First-principles data

compound & space group & functional & energy above hull [meV/atom] & cohesive energy [eV/atom] & states at Fermi level [per eV per atom] & unenhanced Sommerfeld coefficient [mJ/(mol K²)] & density [g/cm³] & formation energy with spin-orbit coupling [eV/atom] \\
\hline
tetragonal Ti$_2$AuAl & P4/mmm & r2SCAN & 71 & 4.54 & 0.55 & 5.20 & 8.02 & -0.466 \\